ordered Ta₀.₅Nb₀.₅N in P-6
functional: PBE
unit cell volume: 138.1 Å³
number of atoms in the cell: 12

full-Heusler VNi₂Sn
functional: r2SCAN
volume of the unit cell (Z = 4): 218.0 Å³
volume per atom: 13.62 Å³

Bi1 Ge1 S4 Sb1 in I-4m2
functional: PET-MAD-S 1.6 (machine-learned potential)
unit cell volume: 334.9 Å³
number of formula units Z: 2

yttrium titanium oxide YTiO in P4/nmm
functional: MACE-MPA-0 (machine-learned potential)
cell volume V: 94.32 Å³
number of formula units Z: 2

YAg5Sb in P4/mmm
functional: LDA
cell volume V: 141.6 Å³
number of formula units Z: 1
volume per atom: 20.23 Å³

copper bismuth oxide CuBiO₂ in P4mm
functional: MACE-MPA-0 (machine-learned potential)
unit-cell volume (Z = 1): 61.74 Å³

stibnite-type BiSbSe₃
functional: r²SCAN+D4
unit-cell volume (Z = 4): 566.0 Å³

CuPt-ordered GaAs₀.₅Sb₀.₅
functional: PET-OMAD-S (machine-learned potential)
unit cell volume (hexagonal axes, 12 atoms): 306.9 Å³
volume per atom: 25.57 Å³

γ-In₂S₃ in P-3m1
functional: r²SCAN+rVV10
cell volume (5 atoms): 113.3 Å³

SrLa₂Au intermetallic in P4mm
functional: PET-OMat-S (machine-learned potential)
unit-cell volume (Z = 1): 138.3 Å³

VW3O8 in Immm
functional: PBEsol
unit cell volume (Z = 2): 258.0 Å³
volume per atom: 10.75 Å³

S1 Te1 Ti1 in P-6m2
functional: r²SCAN+D3(BJ)
unit cell volume (Z = 2): 137.3 Å³

Co3Ni5 in Pmm2
functional: SevenNet-0 (machine-learned potential)
volume of the conventional unit cell: 87.24 Å³
number of formula units Z: 1

cubic PbTiO3 in Pm-3m
functional: optB88-vdW
unit-cell volume (5 atoms): 61.56 Å³
volume per atom: 12.31 Å³

barium cobalt ruthenium oxide BaCo₄RuO₇ in Cc
functional: r²SCAN+U
volume of the conventional unit cell (52 atoms): 645.3 Å³

Fr₃AuPb₄ intermetallic in P-4m2
functional: r²SCAN+rVV10
conventional cell volume (8 atoms): 368.7 Å³